Computed values

With r2SCAN+rVV10, we obtain for Al1 Na1 Te2 (space group I-42d, tetragonal) a calculated band gap of 2.8 eV. Calculations on Hg1 Na2 Sn1 (space group F-43m, cubic) with hybrid DFT (HSE06) yield a calculated band gap of 0.0 eV. Calculations on zinc-blende BP (space group F-43m) with GW (G0W0@PBE) yield a calculated band gap of 1.9 eV. In the lab, it shows a band gap of 2.0 eV (zinc blende). With GW (G0W0@r2SCAN), we obtain for Ga1 O3 Rh1 (space group P63/mmc, hexagonal) a calculated band gap of 3.0 eV.